Simulation summary

* SrCaNH (F-43m): HSE06 calculated minimum direct band gap 2.42 eV
* InAlPAs (Pmm2), -1.5% biaxial strain in the (001) plane: PBEsol+D3(BJ) electron effective mass m* 0.31 m_0